HSE06 run on Zn3TeSe2 (space group Cc), F on Te's site finished: ε(+1/-1) − E_v = 1.75 eV, E_c − ε(+1/-1) = 0.52 eV
r2SCAN with HSE06 band edges run on Mg2ZnS3 (space group No. 9), Li substituting for Mg (LiMg), 4a position with (x, y, z) = (0, 0.08, 0) finished: ε(0/-1) − E_v = 1.02 eV, E_c − ε(0/-1) = 3.07 eV
r2SCAN+rVV10 with HSE06 band edges run on BaGeSiS4 (space group P21/m), Si vacancy finished: ε(-2/-3) − E_v = 2.79 eV, E_c − ε(-2/-3) = 0.61 eV, ε(-3/-4) − E_v = 2.82 eV, E_c − ε(-3/-4) = 0.58 eV
r2SCAN+rVV10 with HSE06 band edges run on BiAl2Se4 (space group P4/nnc), N on Se's site (remark: further charges may be stable) finished: ε(+1/-1) − E_v = 0.66 eV, E_c − ε(+1/-1) = 2.36 eV
HSE06 run on CaAg2O4 (space group No. 88), Cl substituting for O (ClO) (remark: further charges may be stable) finished: ε(+1/0) − E_v = 1.93 eV, E_c − ε(+1/0) = 0.55 eV
r2SCAN with HSE06 band edges run on Ag2ZnIn2S5 (space group No. 8), antisite Zn on the In sublattice (ZnIn), 2a position with (x, y, z) = (0.81, 0, 0.8) finished: ε(0/-1) − E_v = 0.11 eV, E_c − ε(0/-1) = 1.13 eV
r2SCAN with HSE06 band edges run on ordered Sr0.5Ca0.5F2 (space group No. 166), Sr self-interstitial (Sr_i) (remark: further charges may be stable) finished: ε(+2/+1) − E_v = 7.92 eV, E_c − ε(+2/+1) = 1.12 eV, ε(+1/0) − E_v = 8.44 eV, E_c − ε(+1/0) = 0.60 eV
r2SCAN with HSE06 band edges run on YScO2Se (space group No. 11), vacant Y site (VY) (remark: further charges may be stable) finished: ε(+1/-1) − E_v = 0.54 eV, E_c − ε(+1/-1) = 2.71 eV, ε(-2/-3) − E_v = 0.93 eV, E_c − ε(-2/-3) = 2.31 eV
DD-RSH-CAM run on Cu2MgSiSe4 (space group Pmn21), N on Se's site, site 2a at 0 0.7 0.34 (remark: further charges may be stable) finished: ε(0/-1) − E_v = 1.24 eV, E_c − ε(0/-1) = 1.68 eV
r2SCAN with HSE06 band edges run on MgGeTeO6 (space group No. 163), vacant Te site (VTe) (remark: further charges may be stable) finished: ε(+3/+2) − E_v = 1.22 eV, E_c − ε(+3/+2) = 3.51 eV, ε(+2/+1) − E_v = 1.50 eV, E_c − ε(+2/+1) = 3.22 eV, ε(+1/0) − E_v = 1.96 eV, E_c − ε(+1/0) = 2.77 eV
r2SCAN with HSE06 band edges run on Ba2CaPd3O6 (space group No. 69), vacant Ba site (VBa), 8h site at (0, 0.23, 0) (remark: further charges may be stable) finished: ε(-1/-2) − E_v = 0.57 eV, E_c − ε(-1/-2) = 2.50 eV
DD-RSH-CAM run on ordered Sc0.125Al0.875N (space group No. 8), Mg substituting for Sc (MgSc) (remark: further charges may be stable) finished: ε(0/-1) − E_v = 1.52 eV, E_c − ε(0/-1) = 4.54 eV
r2SCAN with HSE06 band edges run on ScWN3 (space group P21/m), interstitial W (remark: further charges may be stable) finished: ε(+3/+2) − E_v = 1.52 eV, E_c − ε(+3/+2) = 1.07 eV
r2SCAN+rVV10 with HSE06 band edges run on cesium tetrathioarsenate (Cs3AsS4) (space group No. 62), N substituting for S (NS), Wyckoff 4c, x = 0.21, y = 0.25, z = 0.75 finished: ε(0/-1) − E_v = 2.06 eV, E_c − ε(0/-1) = 1.41 eV
HSE06 run on Sr2DyNbO6 (space group P21/c), V on Nb's site (remark: 4f levels left out) finished: ε(+2/0) − E_v = 1.17 eV, E_c − ε(+2/0) = 3.70 eV, ε(0/-1) − E_v = 2.59 eV, E_c − ε(0/-1) = 2.29 eV, ε(-1/-2) − E_v = 3.62 eV, E_c − ε(-1/-2) = 1.25 eV
r2SCAN with HSE06 band edges run on Cu2HgIn2S5 (space group No. 8), vacant Cu site (VCu), 2a position with (x, y, z) = (0.19, 0, 0.19) finished: ε(0/-1) − E_v = 0.03 eV, E_c − ε(0/-1) = 0.72 eV